DFT results

Compound; Symmetry; System; Theory; Remark; Formation energy ΔE_f with the Fermi level at the center of the bandgap [eV]
AlN; Fm-3m; Ni on Al's site, in the growth that favours it most; r2SCAN with HSE06 band edges; -; 0.85
orthorhombic BaB₂Se₄; #66; Seᵢ center, in the growth that favours it most; r2SCAN+rVV10 with HSE06 band edges; -; 0.87
BaGaSnH; P3m1; Ga on Sn's site, in equilibrium with the phases into which the crystal would decompose; r2SCAN with HSE06 band edges; -; 0.41
C8H6Cl2O4; Pnma; Cl vacancy, in equilibrium with the phases into which the crystal would decompose; r2SCAN+rVV10 with HSE06 band edges; -; 2.13
hexagonal K₂ZrSi₃O₉; #176; Al_Zr center, in the growth that favours it most; r2SCAN with HSE06 band edges; further charges may be stable; 0.34
triclinic calcium hafnium titanium oxide CaHfTi₂O₇; #2; V_Ca center, site 2i at 0.0 0.25 0.01, in the growth that favours it most; r2SCAN with HSE06 band edges; -; 1.43
orthorhombic LaInO₃; -; Inᵢ center, in the growth that favours it most; r2SCAN with HSE06 band edges; further charges may be stable; 3.43
tetragonal BeZnGe₂As₄; #121; Sm_Zn center, in the growth that favours it most; r2SCAN with HSE06 band edges; -; 2.98
SrSiO3; P-1; interstitial Sr, in the growth that favours it most; r2SCAN with HSE06 band edges; further charges may be stable; 1.59
monoclinic silver titanium oxide Ag₂Ti₄O₉; #12; N_O center, site 4i at 0.39 0 0.55, in equilibrium with the phases into which the crystal would decompose; r2SCAN with HSE06 band edges; further charges may be stable; 4.12
BaSr2MgSi2O8; P-3m1; Al on Mg's site, in the growth that favours it most; r2SCAN with HSE06 band edges; further charges may be stable; -0.12
orthorhombic CsAs₂Se₃; #62; V_Se center, site 8d at 0.12 0.51 0.34, in the growth that favours it most; r2SCAN+rVV10 with HSE06 band edges; further charges may be stable; 1.11